Q: What does r²SCAN give for HfZn2In in P4/mmm?
A: The Hf–Zn nearest-neighbor distance is 2.91 angstrom and the Zn–In nearest-neighbor distance is 2.91 angstrom.